| formula | space group | system | functional | ΔE_ads(CO) at the HSE06-D4 level [eV] |
|---|---|---|---|---|
| Sr3GeI2 | C2/m | (001) surface, slab: large | the study of adsorption in HSE06+D4 (starting from r2SCAN+rVV10's structures) | -0.71 |